formula & symmetry & theory & result \\
\hline
HfRb2O3 & Cmcm & DFT-r2SCAN & cell volume 463.4 Å³; number of atoms in the cell 24 \\
aluminum niobate & P2_1 & SevenNet-0 (machine-learned potential) & cell volume 143.5 Å³; number of atoms in the cell 12 \\
Al2FeMn & P4/mmm & DFT-r2SCAN & cell volume (4 atoms) 49.82 Å³ \\
Fe4TaHf3 & P4/mmm & OFR2 & cell volume 118.2 Å³; number of atoms in the cell 8 \\
Zn3Cd3S2Se4 & P3m1 & vdW-DF3-opt1 & cell volume 288.0 Å³; number of formula units Z 1 \\
Nb7RuLi24O28 & P1 & HSEsol & cell volume (60 atoms) 565.2 Å³; volume per atom 9.420 Å³ \\
SnIn2Rh2 & P-3m1 & vdW-DF3-opt1 & cell volume (Z = 1) 94.84 Å³ \\
Co2KO3 & P2_1 & r2SCAN+U+rVV10 & cell volume (12 atoms) 166.1 Å³ \\